Calculated properties

Crystal & Symmetry & System & Method & Remark & Result & experiment \\
\hline
LaIn3Te4 & R-3m & - & r2SCAN+rVV10 & - & shear modulus 13.7 GPa; Young's modulus 36.5 GPa; Poisson ratio 0.33; density 6.25 g/cm³; hydrostatic bulk modulus 36.0 GPa; universal anisotropy index 0.90 & - \\
Ag2HgGeTe3S(1 1 0) & Cm & outermost layer half a plane of Te, subsurface Hg & r2SCAN+rVV10 & - & work function 5.09 eV & - \\
Bi2Sn2Se5 & P-3m1 & holes & HSE06+SOC & - & Seebeck coefficient at 900 K (doping 1e+18 per cm³) 93 μV/K; Seebeck coefficient at 900 K (doping 1e+19 per cm³) 122 μV/K; Seebeck coefficient at 900 K (doping 1e+20 per cm³) 237 μV/K; Seebeck coefficient at 900 K (doping 1e+21 per cm³) 115 μV/K & - \\
elemental thallium (Tl) & P63/mmc & - & r²SCAN & - & resistivity times mean free path along worst axis 13.3 ×10⁻¹⁶ Ω m² & - \\
LaY3O6 & R3 & - & an estimate of Ce³⁺'s light (r2SCAN+U ΔSCF and a learned potential's force constants) & - & estimated Stokes shift of Ce³⁺ 0.77 eV; estimated width of each of Ce³⁺'s two emission bands at 300 K 356 meV & - \\
CrVMoO7 & P-1 & temp. 600 K & r2SCAN+U & - & frequency below which heat is carried in 100 nm grains (90%) 458 cm-1 & - \\
pyrite-type platinum diantimonide & - & - & BEEF-vdW & - & isotropic shear modulus 48.8 GPa; isotropic Young's modulus 124 GPa; isotropic Poisson's ratio 0.273; elastic constant C11 186 GPa; elastic constant C12 43.5 GPa; elastic constant C13 43.5 GPa & C11 = 260 GPa (pyrite, single crystal, 298 K, ultrasonic pulse-echo), C12 = 68 GPa (pyrite, single crystal, 298 K, ultrasonic pulse-echo) \\
monolayer phosphorene on an Y (0001) electrode & - & - & r2SCAN+rVV10 & the sheet didn't stay whole & unrelaxed work of separation 3.880 J/m²; spacing 2.087 Å; work function of the contact 3.346 eV; change of vacuum level on adding the sheet 1.165 eV & - \\
trigonal MgAl2C2 (10-11)/orthorhombic Sr2Ge (001) interface & - & - & r2SCAN+rVV10 & - & work of separation 0.938 J/m²; shortest distance across 2.70 Å; interface dipole 0.664 eV & - \\
Ca8PtAg2 & Cm & - & r²SCAN & - & states at the Fermi level 0.69 per eV per atom & - \\
CaYAgSe3 & C2/m & - & r²SCAN & - & r2SCAN gap without the coupling 0.92 eV & - \\
Sr2PdPtBi2 & Pc & - & r2SCAN+D3(BJ)-ATM & - & energy of formation -0.84 eV/atom & - \\
BaErAgTe3 & Cmcm & - & HSE & 4f levels left out & computed band gap 1.32 eV & - \\
LaIrAs & I41md & - & r²SCAN & - & states at the Fermi level per eV per atom of its element (La 5d) 0.41; states at the Fermi level per eV per atom of its element (La 4f) 0.075; states at the Fermi level per eV per atom of its element (Ir 5d) 0.56; states at the Fermi level per eV per atom of its element (As 4s) 0.022; states at the Fermi level per eV per atom of its element (As 4p) 0.37 & - \\
Nb3Te4S2 & C2/m & - & Eliashberg theory (on r2SCAN's linear response, with PBEsol's spin-orbit correction) & - & Sommerfeld coefficient γ in r2SCAN, with any correction for spin-orbit coupling 9.88 mJ/(mol K²); superconducting temperature by anisotropic Eliashberg theory in r2SCAN, with any correction for spin-orbit coupling 0.2 K; electron-phonon coupling λ 0.40; superconducting temperature by isotropic Eliashberg theory 0.2 K; London penetration depth without defects in r2SCAN, with any correction for spin-orbit coupling 130 nm; coherence length without defects in r2SCAN, with any correction for spin-orbit coupling 1991 nm & - \\
RuBr3 & Pmmn & - & r2SCAN+rVV10 & - & computed least direct gap 0.33 eV & - \\
xenotime yttrium(III) phosphate & I41/amd & n-type conduction & r2SCAN+SOC & - & Seebeck coefficient at 900 K (doping 1e+18 per cm³) -819 μV/K; Seebeck coefficient at 900 K (doping 1e+19 per cm³) -621 μV/K; Seebeck coefficient at 900 K (doping 1e+20 per cm³) -423 μV/K; Seebeck coefficient at 900 K (doping 1e+21 per cm³) -229 μV/K & - \\
MnH2Br6 & C2/c & - & r2SCAN+U+rVV10 shifted to the HSE06 gap & - & refractive index at 589 nm (along b) 1.74; refractive index at 589 nm (at 41° from c) 2.13; refractive index at 589 nm (at 47° from a) 1.97 & - \\
Cu3Mn2O8 & P-1 & - & r2SCAN+U & - & volume 11.6 Å³/atom & - \\
Y4.5Sc1.5WO12 & R-3 & configurationally random alloy & HSE & - & computed band gap with spin-orbit coupling 4.57 eV & - \\
Mg2Pd5Au5 & C2/m & neutral Au vacancy (next to 3 Au, 2 Mg and 7 Pd), 36-atom cell & r²SCAN & - & mean outward shift of the defect site's first shell of neighbours -0.043 Å; largest shift of a host atom 0.126 Å & - \\
Mo5Ni6Al & Immm & - & MACE-MPA-0 (machine-learned potential) & - & energy of formation -0.05 eV/atom & - \\
ThPa3O8 & R-3m & - & r²SCAN & - & net spin moment (with spin-orbit coupling) 1.40 μB per formula unit & - \\
Ta4Pt2CoNiCu4Al4 & I-42m & - & GGA-PBEsol & - & energy of formation -0.35 eV/atom & - \\